formula; space group; functional; result
trigonal Fr3La(AsO4)2; P-3m1; r²SCAN; "distance to the convex hull 0.0 meV atom⁻¹; D_calc 6.15 g/cm^3; formation energy with SOC -2.155 eV per atom"
CaMnGe2O6; C2/c; r2SCAN+U; "distance to the convex hull 0.0 meV atom⁻¹; D_calc 4.50 g/cm^3"
cubic Ra2LuPaO6; Fm-3m; r²SCAN; "distance to the convex hull 0.0 meV atom⁻¹; crystal binding energy relative to isolated atoms 6.65 eV per atom; D_calc 9.33 g/cm^3; formation energy with SOC -3.595 eV per atom"
Ca5PbSe6; C2/m; r2SCAN+rVV10; "distance to the convex hull 13 meV atom⁻¹; crystal binding energy relative to isolated atoms 4.58 eV per atom; D_calc 4.62 g/cm^3; formation energy with SOC -2.025 eV per atom"
cubic Cs2LiTlCl6; Fm-3m; r2SCAN+rVV10; "distance to the convex hull 0.0 meV atom⁻¹; crystal binding energy relative to isolated atoms 3.16 eV per atom; D_calc 4.16 g/cm^3; formation energy with SOC -1.814 eV per atom"
Na2Cd2Se2S; C2/m; r2SCAN+rVV10; "distance to the convex hull 51 meV atom⁻¹; crystal binding energy relative to isolated atoms 2.86 eV per atom; D_calc 4.18 g/cm^3"
hexagonal TlNpO2(CO3); P6_3/mmc; r²SCAN; "distance to the convex hull 0.0 meV atom⁻¹; crystal binding energy relative to isolated atoms 5.78 eV per atom; D_calc 7.26 g/cm^3; formation energy with SOC -2.220 eV per atom"
monoclinic (C6H8N4)Cl2; C2/m; r2SCAN+rVV10; "distance to the convex hull 184 meV atom⁻¹; crystal binding energy relative to isolated atoms 4.58 eV per atom; D_calc 1.57 g/cm^3"